Simulation summary

[PET-OMat-S (machine-learned potential)] GeSn2N4 [Pm]: unit cell volume (Z = 2) = 215.0 Å³
[PBE+D3(BJ)] TiZrHfS6 [R3]: unit cell volume (hexagonal axes) = 552.6 Å³, number of formula units Z = 3